r2SCAN gives Ta<sub>6</sub>RhPd [Pm-3, cubic] a convex hull distance ΔE<sub>hull</sub> of 21 meV per atom, an atomisation energy per atom of 7.42 eV atom⁻¹, a DOS at E<sub>F</sub> of 0.63 per eV per atom, a Sommerfeld constant without mass enhancement of 11.92 mJ/(mol K²), a crystallographic density D<sub>x</sub> of 15.75 g cm⁻³ and an energy of formation including the spin-orbit interaction of -0.263 eV atom⁻¹.

r2SCAN gives Ba<sub>2</sub>Nb<sub>15</sub>O<sub>32</sub> [R-3, rhombohedral] a convex hull distance ΔE<sub>hull</sub> of 0.0 meV per atom, an atomisation energy per atom of 6.80 eV atom⁻¹, a DOS at E<sub>F</sub> of 0.20 per eV per atom, a Sommerfeld constant without mass enhancement of 23.0 mJ/(mol K²) and a crystallographic density D<sub>x</sub> of 5.78 g cm⁻³.

PBEsol+DMFT gives the (100) face of HfCo<sub>2</sub>B<sub>2</sub> [I4/mmm, tetragonal] (5.1 Å film) a γ of 11.775 mJ/(mol K²).

PBEsol+DMFT predicts that MnB4 [Immm] (+1.2% biaxial strain in the (100) plane) has a γ of 9.465 mJ/(mol K²).